DFT results

PBE gives rhombohedral ordered Rb0.5Na0.5F (R-3m, No. 166) a unit-cell volume (hexagonal axes, 12 atoms) of 214.8 Å³.

r2SCAN gives cubic CuAlC4N4 (P-43m, No. 215) a volume of the unit cell of 196.7 Å³, a number of formula units Z of 1 and a volume per atom of 19.67 Å³.

r2SCAN gives tetragonal CdZn2InO4 (I-42m, No. 121) a unit-cell volume of 225.1 Å³ and a number of formula units Z of 2.

PBEsol gives trigonal Ba3La6CoCu2 (P-31c, No. 163) a unit cell volume of 863.3 Å³ and a number of atoms in the cell of 24.

r2SCAN gives cubic potassium chlorate (I-43m, No. 217) a cell volume of 679.2 Å³ and a number of atoms in the cell of 40.

r2SCAN gives tetragonal Sn5AsSe4 (I4/m, No. 87) a unit cell volume (Z = 2) of 528.8 Å³.

r2SCAN gives cubic Mo4Cr3WMn4Ga4 (P-43m, No. 215) (remark: doubtful) a unit cell volume of 233.6 Å³ and a number of formula units Z of 1.

PBEsol gives ZrNiAl-type LaPdSn a volume of the unit cell (9 atoms) of 208.6 Å³ and a volume per atom of 23.18 Å³.